DFT results

Formula, Space group, Method, Real part of the relative permittivity at 633 nm, Imaginary permittivity ε″ at 633 nm
CoPdSb, P4/nmm, r2SCAN, -4.0, 22
Sc5Pd6Zn, Immm, r2SCAN, -4.1, 5.3
TaNb4Al, C2/m, r2SCAN, -7.6, 28
Hf2BiSb, P4mm, r2SCAN, 5.8, 18
Ag3Mg2SnS6, C2/m, r2SCAN, 6.9, 2.1
NiGaSn, F-43m, r2SCAN, 8.7, 14
AgSb2Te3, Immm, r2SCAN+rVV10, -24, 35
YAgIn2, I4/mmm, r2SCAN, -6.3, 22
Zr6In2N, Fm-3m, r2SCAN, 7.9, 15
CaRhAuSi2, I-4m2, r2SCAN, -6.4, 9.9
NiPo2, P-3m1, r2SCAN+rVV10, -16, 21
Ta2NbIn, P4/mmm, r2SCAN, 4.6, 25